Crystal, Space group, System, Theory, Result
ZrMnPt2, I4/mmm, -, r²SCAN, quadrupole coupling size (Mn) 2.28 MHz; highest NQR line (Mn) 0.684 MHz
Mn₉Fe₄O₂₄, "Cm, #8", -, r2SCAN+U, volume 11 Å³/atom
KSrScSi₂O₇, "P2₁/c, #14", -, r²SCAN, mean Bader charge (K) 0.85 e; mean Bader charge (Sr) 1.66 e; mean Bader charge (Sc) 2.18 e; mean Bader charge (Si) 3.30 e; mean Bader charge (O) -1.61 e
Sc₂GeO₅, "C2/c, #15", hole carriers, r2SCAN + SOC, Seebeck coefficient at 600 K (doping 1e+18 per cm³) 709 μV/K; Seebeck coefficient at 600 K (doping 1e+19 per cm³) 511 μV/K; Seebeck coefficient at 600 K (doping 1e+20 per cm³) 312 μV/K
AgScSn₂Te₄, "P2/m, #10", -, r2SCAN+rVV10, elastic constant (C11) 80.8 GPa; elastic constant (C12) 31.6 GPa; elastic constant (C13) 44.1 GPa; elastic constant (C22) 86.3 GPa; elastic constant (C23) 40.1 GPa; elastic constant (C33) 80.0 GPa
"Pt (111)/NaRhO₂ (0001) interface, lattice match 2", -, -, r2SCAN+rVV10, shortest distance across 2.76 Å; interface dipole 3.85 eV
AgCu₂SbO₄, "Pm, #6", -, r2SCAN+rVV10, volume 13 Å³/atom
NiZnP₂O₇, "C2/m, #12", substitutionally disordered alloy, r2SCAN+U, mixing energy -3.6 meV/atom; interaction parameter -0.079 eV per shared site; net spin moment 0.00 μB/atom; density 4.18 g/cm³; volume above Vegard's law 1.2 %